{"formula": "NaEuCr2O8", "sg": "I-4", "xc": "r2SCAN", "magnetisation μ0M [T]": 0.47}
{"formula": "indium titanium iodide InTi2I6", "sg": "C2", "xc": "r2SCAN+U+rVV10", "magnetisation μ0M [T]": 0.10}
{"formula": "sodium copper americium fluoride NaCu2AmF8", "sg": "I422", "xc": "r2SCAN", "magnetisation μ0M [T]": 0.30}
{"formula": "Na3Cr3TaSe8", "sg": "R-3m", "xc": "r2SCAN", "magnetisation μ0M [T]": 0.35, "spin polarization at the Fermi level [%]": 100}
{"formula": "radium silver fluoride RaAgF6", "sg": "R-3m", "xc": "r2SCAN", "magnetisation μ0M [T]": 0.093, "spin polarization at the Fermi level [%]": 100}
{"formula": "sodium lanthanum iron oxide NaLaFeO4", "sg": "I4mm", "xc": "r2SCAN+U", "magnetisation μ0M [T]": 0.53, "spin polarization at the Fermi level [%]": 100}
{"formula": "intermetallic Ni15PdZn4", "sg": "P4/mmm", "xc": "r2SCAN", "magnetisation μ0M [T]": 0.40, "spin polarization at the Fermi level [%]": -61}
{"formula": "intermetallic Co2Pt", "sg": "Cmcm", "xc": "r2SCAN", "magnetisation μ0M [T]": 1.31, "spin polarization at the Fermi level [%]": -49}
{"formula": "PuC10O2N2H10Cl4", "sg": "P-1", "xc": "r2SCAN+rVV10", "magnetisation μ0M [T]": 0.064}
{"formula": "intermetallic VFePdPt", "sg": "I-4m2", "xc": "r2SCAN", "magnetisation μ0M [T]": 0.25, "spin polarization at the Fermi level [%]": -61}
{"formula": "Ni2CoSi", "sg": "P21/m", "xc": "r2SCAN", "magnetisation μ0M [T]": 0.47, "spin polarization at the Fermi level [%]": -45}
{"formula": "scandium niobium germanide ScNbGe", "sg": "P4/nmm", "xc": "r2SCAN", "magnetisation μ0M [T]": 0.13, "spin polarization at the Fermi level [%]": 26}
{"formula": "yttrium actinium plutonium oxide YAcPuO6", "sg": "P-31c", "xc": "r2SCAN", "magnetisation μ0M [T]": 0.16}
{"formula": "potassium nickel iridium bromide KNiIrBr6", "sg": "P312", "xc": "r2SCAN+U+rVV10", "magnetisation μ0M [T]": 0.088}
{"formula": "intermetallic BaNi2Sn", "sg": "Pmmn", "xc": "r2SCAN", "magnetisation μ0M [T]": 0.017, "spin polarization at the Fermi level [%]": 20}
{"formula": "barium strontium silicide Ba2Sr3Si4", "sg": "P2_1/c", "xc": "r2SCAN", "magnetisation μ0M [T]": 0.070, "spin polarization at the Fermi level [%]": -24}
{"formula": "intermetallic Zr6Co7Al16", "sg": "Fm-3m", "xc": "r2SCAN", "magnetisation μ0M [T]": 0.20, "spin polarization at the Fermi level [%]": -36}
{"formula": "rubidium manganese protactinium oxide RbMnPaO5", "sg": "Cc", "xc": "r2SCAN+U", "magnetisation μ0M [T]": 0.26}
{"formula": "Sc2PdGe2", "sg": "C2/m", "xc": "r2SCAN", "magnetisation μ0M [T]": 0.056, "spin polarization at the Fermi level [%]": 43}
{"formula": "La4ZnIn", "sg": "C2/m", "xc": "r2SCAN", "magnetisation μ0M [T]": 0.15, "spin polarization at the Fermi level [%]": 29}
{"formula": "intermetallic Ni2Zn", "sg": "P2/m", "xc": "r2SCAN", "magnetisation μ0M [T]": 0.22, "spin polarization at the Fermi level [%]": -56}
{"formula": "Rh2GdB2C", "sg": "I4/mmm", "xc": "r2SCAN", "magnetisation μ0M [T]": 1.10, "spin polarization at the Fermi level [%]": 2}
{"formula": "intermetallic FeNiPt3", "sg": "C2/c", "xc": "r2SCAN", "magnetisation μ0M [T]": 0.88, "spin polarization at the Fermi level [%]": -53}
{"formula": "cesium molybdenum fluoride Cs3MoF6", "sg": "Fm-3m", "xc": "r2SCAN+U", "magnetisation μ0M [T]": 0.15}